With r2SCAN+rVV10, we obtain for P63/mmc MoS2(0001) on P63/mmc WSe2(0001) an interfacial work of separation of 0.386 J/m², a shortest interfacial contact distance of 3.59 Å and an interface dipole Δ of 0.220 eV.